compound	symmetry	theory	longitudinal modulus, as AMSET was given it [GPa]
In4SnTe7	Pmn21	strained cells' stresses (r2SCAN+rVV10)	30